Simulation summary

When ReSe2Cl12 [Fdd2] is calculated with r²SCAN+rVV10, the conventional cell volume (Z = 8) is 3038 Å³ and the volume per atom is 25.32 Å³.